First-principles data

Compound  Space group  Method  Result
Ag2SiSe2S  Cmc21  MACE-MPA-0 (machine-learned potential)  unit cell volume (24 atoms) 584.0 Å³
triclinic ScHfGe2N5  #2  r²SCAN  volume of the conventional unit cell (18 atoms) 222.1 Å³; volume per atom 12.34 Å³
tetragonal RbCsMgBr4  #107  vdW-DF2  cell volume V (Z = 2) 525.4 Å³
delta-molybdenum mononitride  #186  r²SCAN  unit cell volume 160.7 Å³; number of formula units Z 8
α-arsenic telluride  -  r2SCAN+rVV10  conventional cell volume (Z = 4) 586.0 Å³
tetragonal Mg2Sc6Fe3Co  #107  PET-OMat-S (machine-learned potential)  cell volume V (Z = 2) 432.6 Å³
MgPd5Cu2  I4/mmm  PBEsol  volume of the conventional unit cell 223.4 Å³; number of formula units Z 2
YbB2O4  Pbcn  r²SCAN  volume of the conventional unit cell 312.5 Å³; number of formula units Z 4
orthorhombic ordered Ga0.75Al0.25P0.25As0.75  #25  GFN1-xTB (tight binding)  conventional cell volume 184.7 Å³; number of atoms in the cell 8
Sr3NbO6  P21/c  r2SCANh  volume of the unit cell 303.4 Å³; number of atoms in the cell 20
NiAl4Sn  P4/mmm  HSE06  unit cell volume 110.4 Å³; number of atoms in the cell 6
monoclinic CuNb3O8  #14  BLYP  volume of the conventional unit cell (48 atoms) 597.6 Å³; volume per atom 12.45 Å³
tetragonal HfZrTiN3  #107  PBEsol  conventional cell volume 131.4 Å³; number of atoms in the cell 12
YZrAl6  P-6m2  r²SCAN  unit-cell volume 145.9 Å³; number of formula units Z 1; volume per atom 18.24 Å³
cubic Sr2ZrTiO6  #225  r²SCAN  cell volume V 523.5 Å³; number of formula units Z 4
monoclinic GeZr2O6  #5  PBE  cell volume V (Z = 2) 391.1 Å³; volume per atom 21.73 Å³
tetragonal Rb3MgH5  #140  r²SCAN  conventional cell volume 764.6 Å³; number of atoms in the cell 36
tetragonal K3FeO5  #140  r²SCAN  conventional cell volume 599.4 Å³; number of atoms in the cell 36
Sc6Zr2N  C2/c  r²SCAN  unit cell volume 780.5 Å³; number of atoms in the cell 36
tetragonal NiAu2Zn  #119  HSE06  unit cell volume 119.1 Å³; number of formula units Z 2
monoclinic TaAu2  #11  r²SCAN  volume of the conventional unit cell 104.1 Å³; number of atoms in the cell 6; volume per atom 17.34 Å³
PdAg2Cu3Sn2  Pm  LDA  volume of the conventional unit cell (Z = 1) 121.9 Å³
S  R-3  rev-vdW-DF2  volume of the conventional unit cell (hexagonal axes) 916.6 Å³; number of atoms in the cell 36; volume per atom 25.46 Å³
cubic Cs2SiH6  #225  PET-MAD-S 1.6 (machine-learned potential)  cell volume (Z = 4) 621.9 Å³
monoclinic Na2ZnSnSSe3  #8  PBEsol  unit cell volume (Z = 2) 396.3 Å³; volume per atom 24.77 Å³
Zn3ScInSe6  R3  HSE06  unit cell volume (hexagonal axes) 861.4 Å³; number of formula units Z 3
cubic FeRhPd2  #225  BLYP  unit cell volume (Z = 4) 248.5 Å³
orthorhombic ZrTiAu2In4  #65  SOGGA  unit cell volume 307.0 Å³; number of formula units Z 2; volume per atom 19.19 Å³
rhombohedral HfV2MoO6  #146  r2SCAN+U  cell volume (hexagonal axes, Z = 3) 342.0 Å³
V6CrRu5  Immm  vdW-DF3-opt2  unit-cell volume 313.6 Å³; number of formula units Z 2; volume per atom 13.07 Å³
cubic In3As5O12  #217  r2SCAN+rVV10  unit cell volume (80 atoms) 1074 Å³; volume per atom 13.42 Å³
orthorhombic Ti5Co6Cu  #71  HSEsol  volume of the conventional unit cell (24 atoms) 287.8 Å³; volume per atom 11.99 Å³